Simulation summary

formula, space group, functional, result
Al2PSb, P3m1, DFT (PBEsol), cell volume V 392.4 Å³; number of formula units Z 4
MnNi5, Cmmm, MACE-MPA-0 (machine-learned potential), cell volume (12 atoms) 135.1 Å³
In3Ga3P2As4, Cm, optB88-vdW, volume of the unit cell (24 atoms) 623.3 Å³
V6GaGe, Pm-3, DFT (r2SCAN), cell volume 108.4 Å³; number of atoms in the cell 8